First-principles data

Ti₆VBi (Amm2) by DFT (r2SCAN) (remark: elastically unstable) → elastic constant (C44) 63.9 GPa, elastic constant (C55) -3.3 GPa, elastic constant (C66) 63.2 GPa
SrCrF₄ (I4/mcm), (001) facet, terminated by a half layer of Cr over 2 F, from the bulk band edges by r²SCAN+U → surface electron affinity 2.18 eV
(H3O)HSO4 (P21/c) by r²SCAN+rVV10 → shear modulus 10.8 GPa, Young's modulus 28.0 GPa, Poisson ratio 0.30, density 2.09 g/cm³, hydrostatic bulk modulus 20.5 GPa, universal anisotropy index 2.4
AgBaIrH6 (F-43m), on the lattice of NaBaIrH6 by DFT (PBEsol) → lowest optical phonon at the zone centre (negative if imaginary) -45.86 cm⁻¹, mean electronic relative permittivity 5.027, long-wavelength refractive index (mean over directions) 2.242, birefringence (extraordinary less ordinary index) 0.000
NaZn(CO₃)(OH) (Pc) by DFT (r2SCAN) (remark: signs depend on the cell's orientation) → Pockels coefficient (r31) 0.40 pm/V, Pockels coefficient (r51) 0.32 pm/V, Pockels coefficient (r11) -0.25 pm/V, Pockels coefficient (r53) 0.22 pm/V
Sc2CoIr (Fm-3m) by DFT (r2SCAN) → largest atomic moment 1.34 μB, magnetisation 0.00 T, size of the spin polarisation at Fermi level 0.00 %, lead of parallel spins over the best other order -29 meV per magnetic atom
BaAgAs (I4₁md) by r²SCAN+rVV10 → electron density of states mass 0.074 m_e, effective density of conduction states at 300 K 5e+17 per cm³, distance to the next conduction band 1.36 eV, hole mass 0.63 m_e, hole density of states mass 2.1 m_e, effective density of valence states at 300 K 7.6e+19 per cm³
NaCu7Ti2Se8 (F-43m), temperature: 300, bands: hse06, carriers: electrons, doping: 19 by strained cells' stresses (r²SCAN) → longitudinal modulus, as AMSET was given it 84 GPa
Mg₂SiSe₄ (Pnma), nitrogen atom occupying a selenium lattice site (N_Se), Wyckoff position 4c at (0.07, 0.25, 0.74) by r²SCAN with HSE06 band edges (remark: further charges may be stable) → transition level above valence band (0/-1) 0.60 eV, transition level below conduction band (0/-1) 2.47 eV
ordered Hg₀.₅Zn₀.₅Te (Pmn2₁), at a temperature of 300 K by r²SCAN+rVV10 → lattice thermal conductivity 1.0 W/(m K), isotopically pure lattice thermal conductivity 1.0 W/(m K), lattice thermal conductivity in 100 nm grains 0.84 W/(m K), lattice thermal diffusivity 0.79 mm²/s, isochoric heat capacity 1.29 MJ/(m³ K), heat capacity weighted anharmonic linewidth percent of frequency 4.3
NbFeSi (P2₁/m) by DFT (r2SCAN) → mean Bader basin volume (Nb) 13.9 Å³, mean Bader basin volume (Fe) 12.2 Å³, mean Bader basin volume (Si) 15.4 Å³
CuGeF₆ (P1̄), (111) facet, terminated by F over 2 F by DFT (r2SCAN) → outer atoms move out from slab middle (F) 0.11 Å
15R-SiC, [112̄0] axis strained uniaxially by +1.6% by Tersoff (force field) → lowest optical phonon at the zone centre (negative if imaginary) 175.4 cm⁻¹
SrSn₂S₄ (Pnma) by r²SCAN+rVV10 → mean Bader basin volume (Sr) 19.6 Å³, mean Bader basin volume (Sn) 21.2 Å³, mean Bader basin volume (S) 35.3 Å³
MgP₂ (Cmce) by r²SCAN+SOC (remark: The undoped crystal's own electrons and holes change the coefficient by 10 μV/K or more up to 10¹⁸ per cm³ at 900 K, and the second set's often at heavier doping and lower temperature too. Those values hang on the gap, and on giving electrons and holes the same relaxation time. r2SCAN usually makes a gap too narrow. HSE06 gives these bands a gap of 1.30 eV) → undoped Seebeck coefficient with scattering by density of states (600 K) -795 μV/K, undoped Seebeck coefficient with scattering by density of states (900 K) -534 μV/K
Ba2CrN3 (P-1), at 300 K by DFT (r2SCAN) → frequency below which heat is carried in 100 nm grains (50%) 54 cm-1, frequency below which heat is carried in 100 nm grains (90%) 212 cm-1